LaCr2SiGeC (space group P4mm) by r2SCAN (remark: doubtful: the cell and its end members may not have kept one structure) => mixing energy relative to LaCr2Si2C and LaCr2Ge2C in the P4/mmm structure -28.09 meV atom⁻¹